Computed values

| formula | space group | case | method | result |
|---|---|---|---|---|
| LuVO$_{3}$ | Pnma, orthorhombic | - | r2SCAN+DMFT at 600 K | magnetic ions' share of the states at the poorer edge of the gap by DMFT, taken as 0 if there is no gap or a wide band sets it 84 % |
| NiIr5 | Pmmn | - | r2SCAN+DMFT at 600 K with a fixed double counting | magnetic ions' share of the states at the poorer edge of the gap by DMFT, taken as 0 if there is no gap or a wide band sets it 0.00 % |
| ZrCr$_{2}$ | Cmcm, orthorhombic | - | PBEsol+DMFT at 600 K with a fixed double counting | magnetic ions' share of the states at the poorer edge of the gap by DMFT, taken as 0 if there is no gap or a wide band sets it 0.00 % |
| MgNi$_{3}$S$_{4}$ | R$\bar{3}$m, rhombohedral | double counting: fixed, bands: r2scan, kelvin: 600 | r2SCAN+DMFT at 600 K with a fixed double counting | magnetic ions' share of the states at the poorer edge of the gap by DMFT, taken as 0 if there is no gap or a wide band sets it 0.00 % |
| L12 FePd$_{3}$ | Pm$\bar{3}$m, cubic | - | r2SCAN+DMFT at 600 K with a fixed double counting | magnetic ions' share of the states at the poorer edge of the gap by DMFT, taken as 0 if there is no gap or a wide band sets it 0.00 % |
| Nb3Cr3N | Fd-3m | - | PBEsol+DMFT at 600 K with a fixed double counting | magnetic ions' share of the states at the poorer edge of the gap by DMFT, taken as 0 if there is no gap or a wide band sets it 0.00 % |
| Fe$_{13}$Si$_{3}$ | Pm$\bar{3}$m, cubic | - | PBEsol+DMFT at 600 K with a fixed double counting | magnetic ions' share of the states at the poorer edge of the gap by DMFT, taken as 0 if there is no gap or a wide band sets it 0.00 %; mean lasting moment of the Fe atoms by DMFT 1.43 μB |
| Zr$_{2}$TiC$_{3}$ | P$\bar{3}$m1, trigonal | - | PBEsol+DMFT at 600 K with a fixed double counting | magnetic ions' share of the states at the poorer edge of the gap by DMFT, taken as 0 if there is no gap or a wide band sets it 0.00 % |
| Li$_{2}$Fe$_{3}$Si$_{3}$ | P4/nmm, tetragonal | double counting: fixed, bands: r2scan, kelvin: 600 | r2SCAN+DMFT at 600 K with a fixed double counting | magnetic ions' share of the states at the poorer edge of the gap by DMFT, taken as 0 if there is no gap or a wide band sets it 0.00 % |
| MoCrB4 | R3m | double counting: fixed, bands: r2scan, kelvin: 600 | r2SCAN+DMFT at 600 K with a fixed double counting | magnetic ions' share of the states at the poorer edge of the gap by DMFT, taken as 0 if there is no gap or a wide band sets it 0.00 % |
| KBa$_{2}$RuNb$_{2}$O$_{9}$ | P6$_{3}$/mmc, hexagonal | - | PBEsol+DMFT at 600 K | magnetic ions' share of the states at the poorer edge of the gap by DMFT, taken as 0 if there is no gap or a wide band sets it 0.00 % |
| Fe$_{9}$BeAl$_{17}$ | P4/mmm, tetragonal | - | r2SCAN+DMFT at 600 K with a fixed double counting | magnetic ions' share of the states at the poorer edge of the gap by DMFT, taken as 0 if there is no gap or a wide band sets it 0.00 % |
| Nb2BaKO6 | Fm-3m | double counting: following, bands: r2scan, kelvin: 600 | r2SCAN+DMFT at 600 K | magnetic ions' share of the states at the poorer edge of the gap by DMFT, taken as 0 if there is no gap or a wide band sets it 0.00 % |
| YMoN$_{2}$ | Pnma, orthorhombic | - | r2SCAN+DMFT at 600 K | magnetic ions' share of the states at the poorer edge of the gap by DMFT, taken as 0 if there is no gap or a wide band sets it 0.00 % |
| TaMoMn3Si | P63mc | j: 0.6, double counting: fixed, bands: r2scan, kelvin: 600 | r2SCAN+DMFT at 600 K with J = 0.6 eV and a fixed double counting | magnetic ions' share of the states at the poorer edge of the gap by DMFT, taken as 0 if there is no gap or a wide band sets it 0.00 % |
| BaFe4Sb12 | Im-3 | double counting: fixed, bands: r2scan, kelvin: 600 | r2SCAN+DMFT at 600 K with a fixed double counting | magnetic ions' share of the states at the poorer edge of the gap by DMFT, taken as 0 if there is no gap or a wide band sets it 0.00 % |